Calculations on Ba3BiO [Pm-3m] with PBEsol + SOC yield a Drude plasma frequency of 3.4 eV, a ⟨v_F²⟩^(1/2) of 0.50 ×10⁶ m/s, a density of states at the Fermi level for both spins of 0.55 per eV per atom, a λ of 0.39, an electron-phonon coupling parameter for transport of 0.40 and a phonon energy ħω where cumulative λtr(ω) reaches λtr/2 of 8.7 meV. Calculations on Y3Ir2In3 [P-62m] with PBEsol + SOC yield a Drude plasma frequency of 3.4 eV, a ⟨v_F²⟩^(1/2) of 0.39 ×10⁶ m/s, a density of states at the Fermi level for both spins of 0.64 per eV per atom, a λ of 0.57, an electron-phonon coupling parameter for transport of 0.67 and a phonon energy ħω where cumulative λtr(ω) reaches λtr/2 of 9.4 meV. With r²SCAN, we obtain for β1-NiZn a ħω_p,a of 5.5 eV and an ωp (E ∥ c) of 8.0 eV. With PBEsol + SOC, we obtain for SrAuSi₃ [I4mm, tetragonal] a ħω_p,a of 5.8 eV and an ωp (E ∥ c) of 2.7 eV.